Task: estimate the BEEF-vdW result for AlFe5Ni6 (No. 71) (remark: another spin order may be lower).
Answer: total spin moment 15.60 μB/formula unit

Q: What does DFT (r2SCAN) give for F9NpTh (No. 89) (remark: the magnetic order is undecided)?
A: The total spin moment is 2.00 μB/formula unit.